Simulation summary

orthorhombic CoVScB₆ (space group Pbam), (311) face, treated as non-magnetic | r²SCAN | work function: 4.55 eV
monoclinic Hf₂Y₂N₃ (space group C2/m), (001) face | r²SCAN | work function: 3.75 eV
CaPd2Sn (space group P63/mmc), (10-10) surface, 3.9 Å film | r²SCAN | work function: 3.38 eV
Mo2N (space group Pbcn), (010) surface, ending in N over 2 Mo | r²SCAN | work function: 4.24 eV; vs observed: Mo2N (phase not stated): work function 5.33 eV
Sc3As2Te (space group P63/mmc), (10-10) surface, ending in 0.5 Te (out of ScTe) over Sc (out of ScAs), As (out of ScAs), ScTe0.5 (out of ScTe) and ScAs | r²SCAN | work function: 3.79 eV
tetragonal Ti₂Ba₃O₆ (space group I4/mmm), (101) face, 7.8 Å thin film | HSE06 | work function: 2.22 eV
hexagonal Bi₂PtSr₆ (space group P6̄2m), (101̄0) face, 22.9 Å thin film | optPBE-vdW | work function: 2.66 eV
orthorhombic CuRh₂Y₂Si₃ (space group Amm2), (100) face, YRhSi₂ termination above YRhCuSi | r²SCAN | work function: 4.22 eV